{"formula": "TiNbO4", "sg": "Cmmm", "xc": "PBE", "cell volume [Å³]": 136.2, "number of atoms in the cell": 12}
{"formula": "CsSiO6I", "sg": "P312", "xc": "PBEsol+D3", "cell volume [Å³]": 143.8, "number of formula units Z": 1}